r²SCAN run on Pb2TeO5 [C2/c] finished: total magnetic moment per formula unit = 0.00 μB
GGA-PBE run on MoPbBa₂O₆ [P4/mmm, No. 123] (remark: another spin order may be lower) finished: total magnetic moment = 0.54 μB/formula unit